{"formula": "WTa₂N₃", "sg": "P6̄2m, #189", "xc": "PET-OMAD-S (machine-learned potential)", "unit cell volume [Å³]": 66.34, "number of formula units Z": 1}
{"formula": "RuNi2Cd", "sg": "Fm-3m", "xc": "SCAN", "remark": "doubtful", "unit cell volume (16 atoms) [Å³]": 215.6}
{"formula": "GeHfO₃", "sg": "P4mm, #99", "xc": "DFT-r2SCAN", "remark": "doubtful: two programs disagree under PBEsol", "unit cell volume [Å³]": 67.84, "number of formula units Z": 1}
{"formula": "vacancy-ordered double perovskite Rb2TiCl6", "sg": "Fm-3m", "xc": "vdW-DF-cx", "unit cell volume (Z = 4) [Å³]": 963.7, "volume per atom [Å³]": 26.77}
{"formula": "InAt", "sg": "Fm3̄m, #225", "xc": "DFT (LDA)", "unit cell volume (Z = 4) [Å³]": 317.5}
{"formula": "Nb₂MoSi₃Ge₃", "sg": "C2, #5", "xc": "DFT-PBEsol", "unit cell volume [Å³]": 265.5, "number of formula units Z": 2}
{"formula": "UO₃", "sg": "P4/mbm, #127", "xc": "DFT-r2SCAN", "unit cell volume [Å³]": 145.5, "number of formula units Z": 2, "volume per atom [Å³]": 18.19}
{"formula": "Ag₂SiS₃", "sg": "Cc, #9", "xc": "DFT-r2SCAN", "unit cell volume [Å³]": 507.0, "number of formula units Z": 4}
{"formula": "Mn₂As₃P₅", "sg": "P1, #1", "xc": "DFT-PBEsol", "unit cell volume [Å³]": 154.0, "number of formula units Z": 1}
{"formula": "Li₂B₂TeSe₃", "sg": "C2, #5", "xc": "DFT-r2SCAN", "unit cell volume [Å³]": 305.8, "number of formula units Z": 2}
{"formula": "NaNO₃", "sg": "Pmmn, #59", "xc": "DFT-r2SCAN", "unit cell volume (10 atoms) [Å³]": 115.1, "volume per atom [Å³]": 11.51}
{"formula": "Sn₂Ga₂SrK", "sg": "P6₃/mmc, #194", "xc": "DFT-r2SCAN", "unit cell volume [Å³]": 366.8, "number of formula units Z": 2}